Computed values

Task: estimate the HSE06 result for Ge9Si (Cmcm).
Answer: theoretical band gap 0.70 eV